At the r2SCAN+rVV10 level, PRbSe3 (space group P3121, trigonal) shows a 4p-projected electron count per Rb site in the occupied bands of 6.0, a DOS-weighted average of E − E_VBM over occupied Rb 4p states of -10.31 eV, a 3p-projected electron count per P site in the occupied bands of 3.0, a 4p-projected electron count per Se site in the occupied bands of 4.5 and a DOS-weighted average of E − E_VBM over occupied Se 4p states of -2.18 eV.

According to HSE12s, Cd6Co (space group R-3, rhombohedral) has a DOS near EF (about ±0.2 eV) of 0.332 states/eV per atom and a largest local spin magnetic moment μ_spin of 2.102 μB.

At the r2SCAN+rVV10 level, melt-quenched amorphous Se50As21Sb16Te13 (remark: a learned potential made the glass) shows a harmonic specific heat at 500 K of 0.269 kJ/(kg K) and a harmonic specific heat at 600 K of 0.270 kJ/(kg K).

At the r2SCAN level, Ir2NiSi (space group I4/mcm) shows a magnitude of the Ni spin magnetic moment with spin-orbit coupling of 0.39 μB and a total spin magnetic moment with spin-orbit coupling of 0.51 μB per formula unit.